DFT results

r²SCAN predicts that Ru2GeSi (P2_1) has a shortest nearest-neighbor distance of 2.396 angstrom.

r²SCAN predicts that MgLa2IrO6 (P21/c) has a shortest nearest-neighbor distance of 1.999 angstrom.